Computed values

Fr2HgCl4 (I4/mmm)
functional: r2SCAN+rVV10
distance to the next valence band: 0.21 eV

FeNiTe (#164)
functional: r2SCAN+rVV10
volume: 17.8 Å³/atom

PtSe₁₀Sn₂V₂ (#8), two-dimensional crystal, 1 layer
functional: rVV10
remark: not the ground state; doubtful
cleavage energy: 0.43 J/m2

Ga₃O₆V (#148)
functional: r2SCAN+U
largest atomic moment: 1.49 μB
magnetisation: 0.00 T
lead of parallel spins over the best other order: -18 meV per magnetic atom